Ag2CdSiSe4 (I-42m); r2SCAN+SOC (remark: The undoped crystal's own electrons and holes change the coefficient by 10 μV/K or more up to 10¹⁹ per cm³ at 900 K, and the second set's often at heavier doping and lower temperature too. Those values hang on the gap, and on giving electrons and holes the same relaxation time. r2SCAN usually makes a gap too narrow. HSE06 gives these bands a gap of 1.40 eV); undoped Seebeck coefficient (600 K) -492 μV/K; undoped Seebeck coefficient (900 K) -334 μV/K
delta-GaSe (P63mc); r2SCAN+SOC; undoped Seebeck coefficient (a, 900 K) -636 μV/K
AgAlSnTe4 (I-4); r2SCAN+SOC (remark: The undoped crystal's own electrons and holes change the coefficient by 10 μV/K or more up to 10¹⁹ per cm³ at 900 K, and the second set's often at heavier doping and lower temperature too. Those values hang on the gap, and on giving electrons and holes the same relaxation time. r2SCAN usually makes a gap too narrow. HSE06 gives these bands a gap of 0.96 eV); undoped Seebeck coefficient (a, 300 K) 313 μV/K; undoped Seebeck coefficient (a, 600 K) 61 μV/K; undoped Seebeck coefficient (a, 900 K) 12 μV/K; undoped Seebeck coefficient (c, 300 K) -374 μV/K; undoped Seebeck coefficient (c, 600 K) -239 μV/K; undoped Seebeck coefficient (c, 900 K) -167 μV/K
BaIrIn4 (Pmma); r2SCAN+SOC (remark: The undoped crystal's own electrons and holes change the coefficient by 10 μV/K or more up to 10²⁰ per cm³ at 300 K, up to 10²¹ at 600 K and up to 10²¹ at 900 K, and the second set's often at heavier doping and lower temperature too. Those values hang on the overlap, and on giving electrons and holes the same relaxation time. HSE06 gives these bands no gap); undoped Seebeck coefficient (a, 300 K) 16 μV/K; undoped Seebeck coefficient (a, 600 K) 28 μV/K; undoped Seebeck coefficient (a, 900 K) 31 μV/K; undoped Seebeck coefficient (b, 300 K) 3 μV/K; undoped Seebeck coefficient (b, 600 K) 6 μV/K; undoped Seebeck coefficient (b, 900 K) 9 μV/K
orthorhombic Cu3AsS4; r2SCAN+SOC (remark: The undoped crystal's own electrons and holes change the coefficient by 10 μV/K or more up to 10¹⁸ per cm³ at 300 K, up to 10²⁰ at 600 K and up to 10²⁰ at 900 K, and the second set's often at heavier doping and lower temperature too. Those values, of which some even have their sign reversed, hang on the gap, and on giving electrons and holes the same relaxation time. r2SCAN usually makes a gap too narrow. HSE06 gives these bands a gap of 0.94 eV); undoped Seebeck coefficient (300 K) -227 μV/K; undoped Seebeck coefficient (600 K) -99 μV/K; undoped Seebeck coefficient (900 K) -31 μV/K
Nb3S5 (P1); r2SCAN+SOC (remark: The undoped crystal's own electrons and holes change the coefficient by 10 μV/K or more up to 10²⁰ per cm³ at 300 K, up to 10²⁰ at 600 K and up to 10²¹ at 900 K, and the second set's often at heavier doping and lower temperature too. Those values hang on the overlap, and on giving electrons and holes the same relaxation time. r2SCAN can close a real gap. HSE06 gives these bands no gap); undoped Seebeck coefficient (third, 300 K) 44 μV/K; undoped Seebeck coefficient (third, 600 K) 41 μV/K; undoped Seebeck coefficient (third, 900 K) 36 μV/K
ordered ZnTe0.25Se0.5S0.25 (I-42m); r2SCAN+SOC; undoped Seebeck coefficient (a, 900 K) -708 μV/K; undoped Seebeck coefficient (c, 900 K) -679 μV/K
Zn2SiTe4 (I-42m); HSE06+SOC; undoped Seebeck coefficient (900 K) 5 μV/K
CsCu2Sc3Te6 (C2/m); HSE06+SOC; undoped Seebeck coefficient (best conducting, 300 K) 557 μV/K; undoped Seebeck coefficient (best conducting, 600 K) 286 μV/K; undoped Seebeck coefficient (best conducting, 900 K) 180 μV/K; undoped Seebeck coefficient (second, 300 K) -151 μV/K; undoped Seebeck coefficient (second, 600 K) -138 μV/K; undoped Seebeck coefficient (second, 900 K) -126 μV/K
ZnIr2Se4 (Fd-3m); r2SCAN+SOC (remark: The undoped crystal's own electrons and holes change the coefficient by 10 μV/K or more up to 10¹⁸ per cm³ at 600 K and up to 10¹⁹ at 900 K, and the second set's often at heavier doping and lower temperature too. Those values, of which some even have their sign reversed, hang on the gap, and on giving electrons and holes the same relaxation time. r2SCAN usually makes a gap too narrow. HSE06 gives these bands a gap of 1.59 eV); undoped Seebeck coefficient (600 K) -513 μV/K; undoped Seebeck coefficient (900 K) -360 μV/K
SmCuPb (P6_3mc); HSE06; undoped Seebeck coefficient (a, 300 K) -12 μV/K; undoped Seebeck coefficient (a, 600 K) -20 μV/K; undoped Seebeck coefficient (a, 900 K) -24 μV/K; undoped Seebeck coefficient (c, 300 K) -17 μV/K; undoped Seebeck coefficient (c, 600 K) -32 μV/K; undoped Seebeck coefficient (c, 900 K) -42 μV/K
ZnSnSbP (Cc); HSE06+SOC; undoped Seebeck coefficient (best conducting, 600 K) -17 μV/K; undoped Seebeck coefficient (best conducting, 900 K) -22 μV/K; undoped Seebeck coefficient (second, 600 K) -505 μV/K; undoped Seebeck coefficient (second, 900 K) -332 μV/K; undoped Seebeck coefficient (third, 600 K) -567 μV/K; undoped Seebeck coefficient (third, 900 K) -388 μV/K
In2SnTe (I-42d); r2SCAN+SOC (remark: The undoped crystal's own electrons and holes change the coefficient by 10 μV/K or more up to 10¹⁹ per cm³ at 300 K, up to 10¹⁹ at 600 K and up to 10²⁰ at 900 K, and the second set's often at heavier doping and lower temperature too. Those values, of which some even have their sign reversed, hang on the gap, and on giving electrons and holes the same relaxation time. r2SCAN usually makes a gap too narrow. HSE06 gives these bands a gap of 0.19 eV); undoped Seebeck coefficient (300 K) -67 μV/K; undoped Seebeck coefficient (600 K) -68 μV/K; undoped Seebeck coefficient (900 K) -75 μV/K
BiCuSF2 (Cmcm); r2SCAN+SOC; undoped Seebeck coefficient (a, 900 K) -622 μV/K; undoped Seebeck coefficient (b, 900 K) -905 μV/K; undoped Seebeck coefficient (c, 900 K) 160 μV/K
AgRhS2 (R-3m); HSE06+SOC; undoped Seebeck coefficient (900 K) -670 μV/K
chalcopyrite MgSnAs2 (I-42d); r2SCAN+SOC (remark: The undoped crystal's own electrons and holes change the coefficient by 10 μV/K or more up to 10¹⁸ per cm³ at 900 K, and the second set's often at heavier doping and lower temperature too. Those values hang on the gap, and on giving electrons and holes the same relaxation time. r2SCAN usually makes a gap too narrow. HSE06 gives these bands a gap of 1.25 eV); undoped Seebeck coefficient (600 K) -569 μV/K; undoped Seebeck coefficient (900 K) -364 μV/K